DFT results

Crystal	Theory	Remark	Cahill-Pohl minimum thermal conductivity at room temperature [W/m·K]	High-temperature minimum thermal conductivity (Cahill model) [W/m·K]	Longitudinal acoustic velocity [km s⁻¹]	Transverse speed of sound [km s⁻¹]
amorphous Si15Ge5Te45S35	r²SCAN+rVV10	a learned potential made the glass; the alloy has partly unmixed; its conductivities tend to be high	0.25	0.25	2.22	1.20
melt-quenched amorphous Si0.45H0.28N0.27 (1.981 g/cm3)	r²SCAN+rVV10	a learned potential made the glass	1.2	1.4	6.90	4.05
melt-quenched amorphous Sb43Te57	r²SCAN+rVV10	a learned potential made the glass; its conductivities tend to be high	0.23	0.24	2.22	1.17
amorphous Ge21P9Se70	r²SCAN+rVV10	a learned potential made the glass; its conductivities tend to be high	0.25	0.25	2.12	1.16
melt-quenched amorphous As14Se59Te27	r²SCAN+rVV10	a learned potential made the glass; its conductivities tend to be high	0.24	0.24	2.08	1.10
melt-quenched amorphous In8S36Se56	r²SCAN+rVV10	a learned potential made the glass; its conductivities tend to be high	0.27	0.27	2.24	1.19
melt-quenched amorphous Bi2O3-Ta2O5-TeO2 (27 mol% Bi2O3 and 8.1 mol% Ta2O5, balance TeO2)	r²SCAN+rVV10	a learned potential made the glass	0.54	0.56	3.02	1.66
melt-quenched amorphous Zn0.8Sn0.2O1.2	r²SCAN+rVV10	a learned potential made the glass	0.94	1.1	5.04	2.51
melt-quenched amorphous ZrO2-Al2O3-La2O3 (24.5 mol% Al2O3 and 7.9 mol% La2O3, balance ZrO2)	r²SCAN+rVV10	a learned potential made the glass	1.1	1.3	6.08	3.15
amorphous Si45Al41Zr14 oxide	r²SCAN+rVV10	a learned potential made the glass	1.1	1.4	6.17	3.58
amorphous Zn65Zr28Ga7 oxide	r²SCAN+rVV10	a learned potential made the glass	1.0	1.2	5.53	2.70
melt-quenched amorphous Ga2O3-doped ZnO (19.8 mol% Ga2O3)	r²SCAN+rVV10	a learned potential made the glass	0.98	1.1	5.23	2.63
melt-quenched amorphous Si0.51Ca0.49OxNy (N/(N+O) = 0.26)	r²SCAN+rVV10	a learned potential made the glass	1.1	1.3	6.46	3.49
melt-quenched amorphous Ge5Se50Te45	r²SCAN+rVV10	a learned potential made the glass; its conductivities tend to be high	0.23	0.23	2.06	1.11
amorphous Zn69In31 oxide	r²SCAN+rVV10	a learned potential made the glass	0.92	1.0	5.09	2.43
melt-quenched amorphous Hf0.82La0.18O1.91	r²SCAN+rVV10	a learned potential made the glass	0.86	0.95	4.67	2.40